Computed values

MnAg4Au5 [P4/mmm]
functional: r2SCAN meta-GGA
average Bader volume per Mn atom: 11.4 Å³
average Bader volume per Ag atom: 15.8 Å³
average Bader volume per Au atom: 19.8 Å³

Co2Si [Fm-3m], +2% biaxial strain in the (001) plane
functional: PET-OMat-S (machine-learned potential)
lowest zone-centre optic mode frequency (negative when imaginary): 217.7 cm^-1

CsLuMnS3 [Cmcm]
functional: r²SCAN with spin–orbit coupling
magnetocrystalline anisotropy constant: 0.042 MJ/m³
E_MCA: 0.041 meV per magnetic atom

MoO(OH) [P2_1/m]
functional: r²SCAN+U+rVV10
E above hull: 0.0 meV atom⁻¹
mass per unit volume: 5.14 g/cm^3

ordered Ag2FeIn0.5Al0.5O4 [C2/m]
functional: r2SCAN meta-GGA
elastic shear modulus: 41 GPa
modulus of elasticity in tension: 114 GPa

trigonal Se [P3121], +0.75% uniaxial strain along [1-100]
functional: HSE06+D3
lowest zone-centre optic mode frequency (negative when imaginary): 85.72 cm^-1

X1-lanthanum oxyorthosilicate, La 3d5/2 core level
functional: HSE06 hybrid DFT
core-level binding energy referenced to the VBM: 827.07 eV

Ca2CdI6 [C2/m]
functional: r²SCAN+D3(BJ)
theoretical widest DOS gap near the Fermi level E_F: 2.929 eV
theoretical E_LUMO − E_HOMO: 2.929 eV

Pb2TiGeO6 [P4mm]
functional: r2SCAN meta-GGA
E above hull: 51 meV atom⁻¹
atomisation energy per atom: 5.17 eV per atom
mass per unit volume: 8.01 g/cm^3
spin-orbit-corrected formation energy per atom: -1.980 eV per atom

CuIrNi2Al4 [Pmm2]
functional: BLYP
cell volume per atom: 13.5 A^3/atom

CsRbNbF6 [P-31c]
functional: r2SCAN meta-GGA
electron density-of-states effective mass: 32 m_0
N_C (300 K): 4.6e+21 cm⁻³
energy difference from the first conduction band to the next with the same spin: 0.00 eV
opposite-spin CB edge relative to the overall CB minimum: 0.43 eV
density of states effective mass of holes: 24 m_0
valence band effective density of states N_v at 300 K: 2.9e+21 cm⁻³

K2AuBi [Cmcm]
functional: r²SCAN with spin–orbit coupling
remark: The undoped crystal's own electrons and holes change the coefficient by 10 μV/K or more up to 10¹⁸ per cm³ at 900 K, and the second set's often at heavier doping and lower temperature too. Those values hang on the gap, and on giving electrons and holes the same relaxation time. r2SCAN usually makes a gap too narrow. HSE06 gives these bands a gap of 1.28 eV
intrinsic conductivity normalised by the relaxation time τ at 600 K: 0.00027 ×10¹⁸ per Ω m s
intrinsic conductivity normalised by the relaxation time τ at 900 K: 0.017 ×10¹⁸ per Ω m s

TlPu2I6 [P-31m]
functional: r²SCAN+rVV10
theoretical smallest direct band-gap energy E_g,dir: 0.22 eV

Ca2PdPt2 [Immm]
functional: r2SCAN meta-GGA
ε″ (interband, 0.5 eV): 60
ε″ (interband, 0.75 eV): 33
ε″ (interband, 1 eV): 27
ε″ (interband, 1.25 eV): 17
ε″ (interband, 1.5 eV): 13
ε″ (interband, 2 eV): 9.1

Tl5At2Cl3 [C2/m]
functional: r²SCAN+rVV10
cell volume per atom: 37.0 A^3/atom

C5H9NO6P2S [P-1]
functional: r²SCAN+rVV10
magnitude of e²qQ/h at the S site: 26.7 MHz
S NQR frequency ν_NQR (highest line): 13.5 MHz